Task: estimate the PBEsol+DMFT result for NiTa2Si2 (Immm).
Answer: electronic specific heat coefficient 2.635 mJ/(mol K²)